| Compound | Symmetry | System | Functional | Result |
|---|---|---|---|---|
| Cs1 Hg1 Li1 Te2 | I-4m2 | barium-for-cesium substitution (Ba<sub>Cs</sub>), at the defect's most favorable μ limit | r2SCAN+rVV10 with HSE06 band edges | formation energy with Fermi level at valence band top (charge +1) -0.22 eV; formation energy with Fermi level at valence band top (charge 0) 1.27 eV; formation energy with Fermi level at valence band top (charge -1) 2.87 eV |
| P1 Pt2 Zr6 | P-62m | - | r²SCAN | formation energy -0.89 eV per atom |
| O12 Ru2 Y5 | C2/m | - | r²SCAN | elastic constant (C11) 325 GPa; elastic constant (C12) 96.4 GPa; elastic constant (C13) 123 GPa; elastic constant (C22) 315 GPa; elastic constant (C23) 92.7 GPa; elastic constant (C33) 287 GPa |
| Rb2NaBeF6 | Fm-3m | - | r²SCAN | lowest optical phonon at the zone centre (negative if imaginary) 105.4 cm⁻¹ |